First-principles data

Task: estimate the r2SCAN+rVV10 and r2SCAN result for BaYAgSe3 (space group Cmcm).
Answer: wavenumber ν̃ of the most intense IR line 130 cm⁻¹, integrated molar absorption coefficient of the strongest IR band 455 km/mol, sum of IR intensities 1344 km/mol and wavenumber of the highest-lying longitudinal polar phonon 214 cm⁻¹

Q: What does r²SCAN give for Pb4Zr2Ta2O13 (space group P1, #1)?
A: The wavenumber ν̃ of the most intense IR line is 300 cm⁻¹, the integrated molar absorption coefficient of the strongest IR band is 4102 km/mol, the sum of IR intensities is 31256 km/mol and the wavenumber of the highest-lying longitudinal polar phonon is 863 cm⁻¹.

Q: What does r²SCAN give for LiCaAlF6 (lithium calcium aluminium fluoride) (space group P-31c, #163)?
A: The wavenumber ν̃ of the most intense IR line is 580 cm⁻¹, the integrated molar absorption coefficient of the strongest IR band is 688 km/mol, the sum of IR intensities is 2819 km/mol and the wavenumber of the highest-lying longitudinal polar phonon is 716 cm⁻¹.

Task: estimate the r2SCAN+U and HSE06 result for Zn2Al3CrO8 (space group R-3m, #166).
Answer: wavenumber ν̃ of the most intense IR line 525 cm⁻¹, integrated molar absorption coefficient of the strongest IR band 2336 km/mol, sum of IR intensities 9647 km/mol and wavenumber of the highest-lying longitudinal polar phonon 816 cm⁻¹

Task: estimate the r²SCAN result for CaBiO3 (space group R3).
Answer: wavenumber ν̃ of the most intense IR line 316 cm⁻¹, integrated molar absorption coefficient of the strongest IR band 1231 km/mol, sum of IR intensities 4810 km/mol and wavenumber of the highest-lying longitudinal polar phonon 566 cm⁻¹

Q: What does r2SCAN+U and HSE06 give for NaCo(SO4)F·2H2O (space group P21/m)?
A: The wavenumber ν̃ of the most intense IR line is 3598 cm⁻¹, the integrated molar absorption coefficient of the strongest IR band is 1726 km/mol, the sum of IR intensities is 9786 km/mol and the wavenumber of the highest-lying longitudinal polar phonon is 3636 cm⁻¹.

Q: What does r2SCAN+U and HSE06 give for AgMnV2O7 (space group C2, #5)?
A: The wavenumber ν̃ of the most intense IR line is 751 cm⁻¹, the integrated molar absorption coefficient of the strongest IR band is 3777 km/mol, the sum of IR intensities is 14183 km/mol and the wavenumber of the highest-lying longitudinal polar phonon is 973 cm⁻¹.

Q: What does r2SCAN and HSE06 give for BaRuSbO6 (space group P312, #149)?
A: The wavenumber ν̃ of the most intense IR line is 468 cm⁻¹, the integrated molar absorption coefficient of the strongest IR band is 3626 km/mol, the sum of IR intensities is 7485 km/mol and the wavenumber of the highest-lying longitudinal polar phonon is 684 cm⁻¹.

Task: estimate the r2SCAN+rVV10 and r2SCAN result for CaLaCuSe3 (space group Cmcm, #63).
Answer: wavenumber ν̃ of the most intense IR line 165 cm⁻¹, integrated molar absorption coefficient of the strongest IR band 554 km/mol, sum of IR intensities 1583 km/mol and wavenumber of the highest-lying longitudinal polar phonon 233 cm⁻¹

Q: What does r2SCAN+rVV10 and r2SCAN give for SrCuScTe2Se (space group Cmcm, #63)?
A: The wavenumber ν̃ of the most intense IR line is 157 cm⁻¹, the integrated molar absorption coefficient of the strongest IR band is 482 km/mol, the sum of IR intensities is 1970 km/mol and the wavenumber of the highest-lying longitudinal polar phonon is 252 cm⁻¹.

Q: What does r²SCAN give for SrZrV2O8 (space group C2/m)?
A: The wavenumber ν̃ of the most intense IR line is 698 cm⁻¹, the integrated molar absorption coefficient of the strongest IR band is 3803 km/mol, the sum of IR intensities is 13969 km/mol and the wavenumber of the highest-lying longitudinal polar phonon is 995 cm⁻¹.

Q: What does r2SCAN+U+rVV10 and HSE06 give for C4H20MnN2O10S2 (space group P-1, #2)?
A: The wavenumber ν̃ of the most intense IR line is 2916 cm⁻¹, the integrated molar absorption coefficient of the strongest IR band is 4321 km/mol, the sum of IR intensities is 30714 km/mol and the wavenumber of the highest-lying longitudinal polar phonon is 3503 cm⁻¹.

Task: estimate the r2SCAN+U and HSE06 result for ZnMnO2 (space group Pna21, #33).
Answer: wavenumber ν̃ of the most intense IR line 373 cm⁻¹, integrated molar absorption coefficient of the strongest IR band 699 km/mol, sum of IR intensities 2032 km/mol and wavenumber of the highest-lying longitudinal polar phonon 578 cm⁻¹

Task: estimate the r2SCAN+rVV10 and r2SCAN result for SeS (space group C2).
Answer: wavenumber ν̃ of the most intense IR line 419 cm⁻¹, integrated molar absorption coefficient of the strongest IR band 15.4 km/mol, sum of IR intensities 25.8 km/mol and wavenumber of the highest-lying longitudinal polar phonon 421 cm⁻¹

Q: What does r2SCAN+U and HSE06 give for Cs3Fe2F9 (space group P63/mmc)?
A: The wavenumber ν̃ of the most intense IR line is 527 cm⁻¹, the integrated molar absorption coefficient of the strongest IR band is 1327 km/mol, the sum of IR intensities is 2966 km/mol and the wavenumber of the highest-lying longitudinal polar phonon is 583 cm⁻¹.

Task: estimate the r2SCAN+rVV10 and r2SCAN result for Bi2SnTe4 (space group R-3m, #166).
Answer: wavenumber ν̃ of the most intense IR line 60 cm⁻¹, integrated molar absorption coefficient of the strongest IR band 2194 km/mol, sum of IR intensities 4591 km/mol and wavenumber of the highest-lying longitudinal polar phonon 142 cm⁻¹

Task: estimate the r2SCAN and HSE06 result for BaAgF4 (space group I4/mcm, #140).
Answer: wavenumber ν̃ of the most intense IR line 394 cm⁻¹, integrated molar absorption coefficient of the strongest IR band 386 km/mol, sum of IR intensities 1289 km/mol and wavenumber of the highest-lying longitudinal polar phonon 483 cm⁻¹

Task: estimate the r2SCAN+rVV10 and PBEsol+U result for ZnMnTe2 (space group P-4m2, #115).
Answer: wavenumber ν̃ of the most intense IR line 195 cm⁻¹, integrated molar absorption coefficient of the strongest IR band 171 km/mol, sum of IR intensities 523 km/mol and wavenumber of the highest-lying longitudinal polar phonon 220 cm⁻¹

Q: What does r2SCAN+rVV10 and r2SCAN give for Ba5P4 (space group Cmce, #64)?
A: The wavenumber ν̃ of the most intense IR line is 159 cm⁻¹, the integrated molar absorption coefficient of the strongest IR band is 1299 km/mol, the sum of IR intensities is 4407 km/mol and the wavenumber of the highest-lying longitudinal polar phonon is 250 cm⁻¹.